Computed values

| Crystal | Symmetry | Case | Functional | Remark | Result | experiment |
|---|---|---|---|---|---|---|
| KAgSe | P63/mmc | - | HSE06 | - | calculated bandgap 1.13 eV | - |
| WB2 | R-3m, #166 | - | mBEEF | - | electronic DOS in a window of about ±0.2 eV centered on the Fermi energy 0.286 states/eV per atom | - |
| CdGe2Br6 | C2/m, #12 | - | LDA | without LO-TO splitting | highest optical phonon frequency at Γ 203 1/cm | - |
| 2H-SnS2 | - | - | HSE06+D3, Reuss's bound, as under hydrostatic pressure | - | incompressibility 34 GPa | bulk modulus = 27.9 GPa |
| Na2CuCrF7 | Pnma | - | r2SCAN+U | - | number of 3d electrons per copper atom in filled states 9.1; occupied Cu 3d band centre relative to the VBM -3.38 eV; number of 3d electrons per chromium atom in filled states 3.8; occupied Cr 3d band centre relative to the VBM -2.01 eV; number of 2p electrons per fluorine atom in filled states 5.7; occupied F 2p band centre relative to the VBM -3.66 eV | - |
| CrNiAs | Pnma | - | r2SCAN + SOC | - | orbital magnetic moment of nickel with spins along the b axis 0.010 Bohr magnetons; orbital moment per Ni atom (M ∥ a) 0.010 Bohr magnetons; orbital moment per As atom (M ∥ a) 0.002 Bohr magnetons | - |
| AlGaN2 | Pmmn, #59 | -1% biaxial strain in the (100) plane | vdW-DF-C09 | - | V/N 8.9 A^3/atom | - |
| Zn2PtMgLa | Imm2, #44 | - | r2SCAN | - | density of electronic states at ε_F 0.56 per eV per atom | - |